Computed values

Compound & Symmetry & Method & Valence spin splitting [meV] & Conduction spin splitting [meV] \\
\hline
C$_6$H$_{12}$PN$_3$S & R3m, No. 160 & r²SCAN + SOC & 0.00 & 0.00 \\